First-principles data

Q: What does r2SCAN meta-GGA give for tetragonal Al$_2$Zn$_5$ (No. 127)?
A: The resistivity times mean free path along worst axis is 12.8 ×10⁻¹⁶ Ω m².